DFT results

According to r2SCAN, Pu3Co (Cmcm) has a plasma frequency of 1.41 eV, a rms Fermi velocity of 1.07 ×10⁵ m/s, a resistivity times mean free path of 30.8 ×10⁻¹⁶ Ω m², a lowest plasma frequency of 1.23 eV, a highest plasma frequency of 1.64 eV and a resistivity times mean free path along best axis of 24.1 ×10⁻¹⁶ Ω m².

According to r2SCAN, Sc2MgZn5 (Amm2) has an absorption of a small sphere in water (400 to 700 nm) of 19 μm²/μm³ and an absorption of a small sphere in water (700 to 1350 nm) of 5.2 μm²/μm³.

At the r2SCAN level, orthorhombic InNi2Pr (Pmma) shows a unscreened plasma energy of free electrons of 3.67 eV, a least unscreened plasma energy over polarisations of 3.18 eV, a lowest plasmon of 12.39 eV, a plasmonic quality −ε1/ε2 at 633 nm of 0.11, a sunlight absorbed by an opaque piece of 39 % and a daylight through a 10 nm film of 24 %.

According to r2SCAN+U+rVV10 shifted to the HSE06 gap, monoclinic Br4CrTl (C2/c) has a refractive index at long wavelengths of 2.15, an electronic permittivity of 4.64, a refractive index at 589 nm of 2.32, a birefringence at long wavelengths of 0.042, a birefringence at 589 nm of 0.059 and an onset of direct absorption at 1 per μm of 2.44 eV.